Simulation summary

G0W0 from HSE06 with spin-orbit coupling run on chalcopyrite SnZnAs2 [I-42d, No. 122] finished: signed inversion gap at the G0W0 level (negative when bands are inverted) = 0.78 eV, energy margin of the topological classification (G0W0) = 0.78 eV, lasting inversion energy E_inv at the G_0W_0 level = 0.78 eV